Crystal & Symmetry & Method & Result \\
\hline
Ag$_{16}$RuTa$_{15}$O$_{48}$ & R$\bar{3}$, #148 & DFT-r2SCAN & cell volume V (hexagonal axes, Z = 3) 2892 Å³; volume per atom 12.05 Å³ \\
Mg$_{4}$Cu$_{3}$In & P4/mmm, #123 & SCAN+rVV10 & conventional cell volume 130.3 Å³; number of atoms in the cell 8 \\
Ta2Mn3Au & P63/mmc & DFT-r2SCAN & volume of the conventional unit cell 167.0 Å³; number of formula units Z 2 \\
Ag$_{8}$Si & C2/m, #12 & DFT-r2SCAN & conventional cell volume (18 atoms) 305.6 Å³; volume per atom 16.98 Å³ \\
Y$_{3}$MgAu$_{2}$ & P4/mmm, #123 & DFT-r2SCAN & volume of the unit cell 147.8 Å³; number of formula units Z 1 \\
LaPuH$_{2}$I$_{4}$ & P$\bar{6}$m2, #187 & r²SCAN+rVV10 & conventional cell volume 230.6 Å³; number of formula units Z 1 \\
PbMgSe$_{2}$ & Pmc2$_{1}$, #26 & DFT-r2SCAN & unit-cell volume 252.7 Å³; number of atoms in the cell 8 \\
Li3In & Fm-3m & SevenNet-l3i5 (machine-learned potential) & unit cell volume (Z = 4) 292.9 Å³ \\
WMoN & Pbcm, #57 & DFT-r2SCAN & cell volume V (Z = 4) 143.9 Å³ \\
Sr4Ca4Co5Fe3O24 & P1 & r²SCAN+U & unit-cell volume (Z = 1) 442.8 Å³ \\
Sr$_{2}$HfPbO$_{6}$ & I4/m, #87 & WC & volume of the conventional unit cell 283.2 Å³; number of formula units Z 2 \\
Mg$_{2}$ZrCu$_{4}$Ge & P4/mmm, #123 & DFT-r2SCAN & volume of the conventional unit cell 122.3 Å³; number of atoms in the cell 8 \\
Cu3CdGe4O8 & Pm & DFT-PBE & unit cell volume 275.8 Å³; number of atoms in the cell 16 \\
CdZnGaAl$_{2}$ & I4mm, #107 & DFT-r2SCAN & unit cell volume 184.9 Å³; number of formula units Z 2; volume per atom 18.49 Å³ \\
fluorite-type PtSn$_{2}$ & Fm$\bar{3}$m, #225 & DFT-PBE & cell volume V 280.0 Å³; number of atoms in the cell 12 \\
BaSmPt$_{4}$ & F$\bar{4}$3m, #216 & DFT-r2SCAN & unit cell volume (Z = 4) 487.7 Å³ \\
Cs$_{2}$PtC$_{2}$ & P$\bar{3}$m1, #164 & DFT-PBE & unit-cell volume 150.4 Å³; number of formula units Z 1 \\
Ti2O & Cmcm & DFT-PBEsol & unit cell volume 140.8 Å³; number of atoms in the cell 12 \\
MoWO$_{6}$ & Cmm2, #35 & PBE0 & volume of the unit cell 445.9 Å³; number of formula units Z 4; volume per atom 13.94 Å³ \\
Sc$_{3}$TiCo$_{2}$ & Fd$\bar{3}$m, #227 & DFT-r2SCAN & unit cell volume (96 atoms) 1642 Å³; volume per atom 17.10 Å³ \\
CsKYInCl6 & R3 & PET-MAD-S 1.6 (machine-learned potential) & volume of the unit cell (hexagonal axes) 1027 Å³; number of atoms in the cell 30 \\
VZn2Ga & P4/mmm & DFT-PBEsol & cell volume V 53.92 Å³; number of formula units Z 1 \\
TiRu$_{3}$CN$_{3}$ & P3m1, #156 & PET-OMat-S (machine-learned potential) & unit cell volume 84.30 Å³; number of atoms in the cell 8 \\
MgCd2Sc6Al3 & C2/m & MACE-MPA-0 (machine-learned potential) & unit cell volume 502.5 Å³; number of atoms in the cell 24; volume per atom 20.94 Å³ \\
Li2Pt & P63/mmc & DFT-PBE & volume of the conventional unit cell (6 atoms) 83.82 Å³; volume per atom 13.97 Å³ \\
NiOF$_{3}$ & C2/m, #12 & r²SCAN+rVV10 & cell volume V 242.4 Å³; number of formula units Z 4; volume per atom 12.12 Å³ \\
InGaTe2 & I222 & DFT-PBE & volume of the conventional unit cell 499.3 Å³; number of atoms in the cell 16 \\
Ag2SeO4 & Fddd & r²SCAN+rVV10 & volume of the unit cell (56 atoms) 777.8 Å³; volume per atom 13.89 Å³ \\
Hg$_{2}$MgZn$_{3}$Se$_{6}$ & Cm, #8 & PET-MAD-S 1.6 (machine-learned potential) & unit-cell volume 1221 Å³; number of atoms in the cell 48 \\
CsAsS$_{3}$ & Immm, #71 & DFT-r2SCAN & volume of the unit cell (20 atoms) 649.1 Å³ \\
LiSn$_{2}$I$_{5}$ & C2, #5 & DFT-HSE06 & unit cell volume (16 atoms) 655.8 Å³; volume per atom 40.99 Å³ \\
Na2MgBeF6 & Fm-3m & DFT-PBE & unit cell volume (40 atoms) 423.6 Å³; volume per atom 10.59 Å³ \\